BaLiN [P4_2/mmc] / r2SCAN meta-GGA / conventional cell volume (6 atoms): 123.3 Å³ / volume per atom: 20.55 Å³
Ti2Te [P63/mmc] / DFT-LDA / conventional cell volume (Z = 2): 113.7 Å³
BiTlO2 [P2/c] / r2SCAN meta-GGA / conventional cell volume (Z = 2): 171.5 Å³ / volume per atom: 21.44 Å³
Ni4La3CaO12 [P-42m] / r2SCAN meta-GGA / conventional cell volume: 218.8 Å³ / number of atoms in the cell: 20
CsBaCoFeO4 [C2/m] / r2SCAN meta-GGA / conventional cell volume (Z = 4): 549.1 Å³ / volume per atom: 17.16 Å³
Ta2W [Fmmm] / SevenNet-0 (machine-learned potential) / conventional cell volume: 210.6 Å³ / number of atoms in the cell: 12
Ga5N4P [I-4m2] / SevenNet-0 (machine-learned potential) / conventional cell volume (20 atoms): 268.8 Å³ / volume per atom: 13.44 Å³
Cu3Co4Si [I4/mmm] / PET-OMat-S (machine-learned potential) / conventional cell volume (16 atoms): 177.0 Å³ / volume per atom: 11.06 Å³
TaAlSr2O6 [P4/mmm] / PET-OMat-S (machine-learned potential) / conventional cell volume: 123.6 Å³ / number of formula units Z: 1
CoF3 [C2/c] / HSE06 hybrid DFT / conventional cell volume (Z = 4): 207.5 Å³
Cd2Pd2Sr3 [Immm] / r2SCAN meta-GGA / conventional cell volume (Z = 2): 408.0 Å³
Sc5Cl8 [C2/m] / r2SCAN+rVV10 / conventional cell volume: 608.1 Å³ / number of formula units Z: 2